r2SCAN predicts that Hf on Si's site in amorphous SiO2 (mean over sites, Fermi level at the valence band's top, against hcp Hf and Si) (remark: the same calculation in HSE06 failed its lab check; a learned potential made the glass; only 2 of 6 sites gave a value) has a formation energy (charge +1) of -0.99 eV.